[HSE06+SOC] SrMg2P2 (space group P-3m1), electrons: Seebeck coefficient at 300 K (doping 1e+18 per cm³) = -528 μV/K, Seebeck coefficient at 300 K (doping 1e+19 per cm³) = -331 μV/K, Seebeck coefficient at 300 K (doping 1e+20 per cm³) = -149 μV/K, Seebeck coefficient at 300 K (doping 1e+21 per cm³) = -36 μV/K
[r2SCAN+SOC] Sr5As4 (space group Cmce), electrons (remark: The undoped crystal's own electrons and holes change the coefficient by 10 μV/K or more up to 10¹⁸ per cm³ at 600 K and up to 10¹⁹ at 900 K, and the second set's often at heavier doping and lower temperature too. Those values hang on the gap, and on giving electrons and holes the same relaxation time. r2SCAN usually makes a gap too narrow. HSE06 gives these bands a gap of 1.03 eV): Seebeck coefficient at 300 K (doping 1e+18 per cm³) = -666 μV/K, Seebeck coefficient at 300 K (doping 1e+19 per cm³) = -468 μV/K, Seebeck coefficient at 300 K (doping 1e+20 per cm³) = -276 μV/K, Seebeck coefficient at 300 K (doping 1e+21 per cm³) = -108 μV/K